Computed values

Formula & Symmetry & Case & Theory & Remark & Result \\
\hline
Ru5Sc2B2As & P4/mbm, no. 127 & - & DFT (r2SCAN) & - & N_3d(E_F) of Sc in states/(eV·Sc atom) 0.28; N_4d(E_F) of Ru in states/(eV·Ru atom) 0.81; N_2p(E_F) of B in states/(eV·B atom) 0.11; N_4s(E_F) of As in states/(eV·As atom) 0.011; N_4p(E_F) of As in states/(eV·As atom) 0.11 \\
Bi2SiO5 & C2/c, no. 15 & 300 K & DFT (r2SCAN) & - & third-order anharmonic force in classically sampled thermal configurations as a percent of the harmonic force 14; percent of heat-carrying phonon scattering due to four-phonon processes 17; percentage contribution of tunneling to thermal conductivity 58 \\
FeTaB & P-62m, no. 189 & - & DFT (r2SCAN) & - & crystallographic density D_x 12.49 g/cm^3; cohesive energy per atom 6.84 eV per atom; DOS at the Fermi level 0.392 per eV per atom \\
amorphous Sb0.06Te0.69S0.25 & - & - & r2SCAN with HSE06's shift & a learned potential made the glass & index of refraction at 1550 nm 4.373 \\
ZnK2Te2 & Ibam, no. 72 & - & r2SCAN+rVV10 & - & ∂E_g/∂p -39.6 meV/GPa; calculated hydrostatic deformation potential of the gap (dE_g/dlnV) 0.83 eV; calculated rate of change of the minimum vertical gap with the natural logarithm of volume 0.48 eV; K 20.9 GPa \\
Nd2MoO10Se2 & P-1, no. 2 & - & DFT (r2SCAN) & - & electron effective mass for density of states calculations 9.4 mₑ; effective density of states in the conduction band at room temperature 7.2e+20 cm^-3; energy difference between the first and second conduction bands 0.01 eV; effective mass (holes) 13 mₑ; density-of-states mass m_d* for holes 11 mₑ; hole effective density of states (Nv) at room temperature 8.6e+20 cm^-3 \\
MgBi2O5 & Pbca, no. 61 & substitutional nitrogen impurity at the oxygen site & r2SCAN, against HSE06's band edges & - & defect donor level below the conduction band edge 0.07 eV; deepest defect level measured from the nearest band edge 0.73 eV \\
IrFe3Zr2 & R-3m, no. 166 & - & DFT (r2SCAN) & - & volume 15.5 Å³ per atom \\
MgRu6As4 & P-6m2 & - & DFT (r2SCAN) & - & B_0 212 GPa \\
LaTeCl & P4/nmm, no. 129 & 300 K & r2SCAN+rVV10 & - & κ_L along a in a single 100 nm grain 3.7 W/(m K); intragrain lattice thermal conductivity along b for a grain size of 100 nm 3.7 W/(m K); phonon thermal conductivity in the c direction inside one 100 nm grain 2.5 W/(m K) \\
HfAgAuIn & F-43m & - & DFT (r2SCAN) & - & N_5d(E_F) of Hf in states/(eV·Hf atom) 0.69; N_4d(E_F) of Ag in states/(eV·Ag atom) 0.031; N_5d(E_F) of Au in states/(eV·Au atom) 0.093; N_5s(E_F) of In in states/(eV·In atom) 0.018; N_5p(E_F) of In in states/(eV·In atom) 0.19 \\
InBeRbF4 & P2_1/m, no. 11 & - & DFT (r2SCAN) & - & energy above the hull (EAH) 35 meV per atom; cohesive energy per atom 4.41 eV per atom; crystallographic density D_x 3.69 g/cm^3 \\